- CaMg(AsO4)F [C2/c, no. 15]: r²SCAN cell volume V (32 atoms) 388.5 Å³, volume per atom 12.14 Å³
- CoNi2Sn6 [I4/mmm]: PW91 unit cell volume (18 atoms) 370.2 Å³
- AgInAsCl [P3m1]: LDA cell volume V 106.0 Å³, number of formula units Z 1
- Mn5Co6Ge [P-3m1, no. 164]: r²SCAN unit cell volume 137.6 Å³, number of formula units Z 1, volume per atom 11.47 Å³
- NbRh6Ga [P4/mmm, no. 123]: GGA-PBEsol cell volume (8 atoms) 111.4 Å³, volume per atom 13.93 Å³
- Ba2SrZn3O6 [C2, no. 5]: HISS volume of the unit cell 385.0 Å³, number of formula units Z 2, volume per atom 16.04 Å³
- LiPuBr5 [C2/c]: r2SCAN+rVV10 conventional cell volume 933.0 Å³, number of formula units Z 4
- Ru4SiP [P2_1/m, no. 11]: r²SCAN volume of the conventional unit cell 158.9 Å³, number of formula units Z 2
- MgCrF4 [Cc, no. 9]: r2SCAN+U volume of the unit cell 282.2 Å³, number of formula units Z 4, volume per atom 11.76 Å³
- cubic SrCl2: PW91 unit cell volume (12 atoms) 348.4 Å³
- Zn4PbTe5 [R-3m]: GGA-PBEsol unit cell volume (hexagonal axes, 30 atoms) 735.0 Å³
- antifluorite Ca2Si: HSE unit cell volume (12 atoms) 369.4 Å³
- RuZn3 [Pmmm]: GGA-PBEsol unit-cell volume 54.09 Å³, number of formula units Z 1
- Be2Zn3S4Te [R3m, no. 160]: GGA-PBEsol volume of the unit cell (hexagonal axes, 30 atoms) 562.3 Å³
- ordered CdHf0.5Zr0.5N2 [P2/m, no. 10]: r²SCAN unit cell volume 102.2 Å³, number of atoms in the cell 8, volume per atom 12.78 Å³
- LiAgGa2O4 [P3m1, no. 156]: GGA-PBEsol unit cell volume (Z = 2) 191.8 Å³